DFT results

DFT-PBEsol run on CaRhN [P4/mmm] finished: unit-cell volume = 46.98 Å³, number of atoms in the cell = 3
TM run on ReNiB₂ [Amm2] finished: unit cell volume (8 atoms) = 71.97 Å³, volume per atom = 8.996 Å³
DFT-r2SCAN run on ZnAlSbTe [R3m] finished: volume of the conventional unit cell (hexagonal axes) = 348.8 Å³, number of formula units Z = 3
DFT-r2SCAN run on HfZr₂Pt₂NiAl₃ [Imm2] finished: cell volume V = 611.0 Å³, number of atoms in the cell = 36
DFT (LDA) run on BaSrSi₄ [P2/m] finished: volume of the conventional unit cell = 139.7 Å³, number of formula units Z = 1, volume per atom = 23.29 Å³
MACE-MPA-0 (machine-learned potential) run on Cs2Na2OIBr [I4mm] finished: unit cell volume = 472.9 Å³, number of atoms in the cell = 14, volume per atom = 33.78 Å³
DFT-HSE06 run on KNi₂Se₂ [I4/mmm] (remark: doubtful: it relaxed to a cell whose proportions differ from the given one's by over 8%) finished: cell volume V (Z = 2) = 205.2 Å³, volume per atom = 20.52 Å³
DFT-PBEsol run on ScInCS [P2/m] finished: cell volume V (8 atoms) = 125.3 Å³
MACE-MPA-0 (machine-learned potential) run on Pd₃Co₄Ni [Pm] finished: unit cell volume = 102.8 Å³, number of formula units Z = 1
EAM (force field) run on Ti4Cu3 [I4/mmm] finished: unit cell volume (14 atoms) = 213.1 Å³
MACE-MPA-0 (machine-learned potential) run on CaCNi₃ [Pm3̄m] finished: cell volume (5 atoms) = 61.82 Å³, volume per atom = 12.36 Å³
rVV10 run on ordered Zr₀.₇₅Ti₀.₂₅S₂ [R3̄m] finished: conventional cell volume (hexagonal axes, 36 atoms) = 820.9 Å³
DFT-r2SCAN run on Bi2O2Se [I4/mmm] finished: unit-cell volume = 186.1 Å³, number of atoms in the cell = 10
PET-OMAD-S (machine-learned potential) run on Hf₂TiAlC₄ [Pmmm] finished: unit cell volume = 89.80 Å³, number of atoms in the cell = 8
DFT-r2SCAN run on MgHfAu₂ [Fm3̄m] finished: volume of the unit cell (16 atoms) = 294.1 Å³, volume per atom = 18.38 Å³
r2SCAN0 run on glauberite Na₂Ca(SO₄)₂ finished: conventional cell volume (52 atoms) = 647.4 Å³
DFT-r2SCAN run on CsInMo₂O₈ [P3̄m1] finished: cell volume V = 242.9 Å³, number of formula units Z = 1
DFT-HSE06 run on BeAl₂O₄ [Pnma] finished: volume of the conventional unit cell (28 atoms) = 226.8 Å³
DFT (LDA) run on Cs₂TeCl₆ [Fm3̄m] finished: conventional cell volume (Z = 4) = 1025 Å³, volume per atom = 28.47 Å³
rev-vdW-DF2 run on Al₄N₃P [P3m1] finished: unit cell volume (Z = 1) = 100.9 Å³
r2SCAN+U run on FeTi₂SbO₈ [C2/m] finished: unit cell volume = 259.0 Å³, number of atoms in the cell = 24
PET-MAD-S 1.6 (machine-learned potential) run on Y3LiAl3Ge2 [P-62m] finished: cell volume = 180.9 Å³, number of atoms in the cell = 9, volume per atom = 20.10 Å³
MACE-MPA-0 (machine-learned potential) run on TiCrAlC [P6₃mc] finished: volume of the conventional unit cell (8 atoms) = 99.23 Å³
r2SCAN+rVV10 run on Li3RhGe [R3m] finished: unit cell volume (hexagonal axes) = 207.2 Å³, number of formula units Z = 3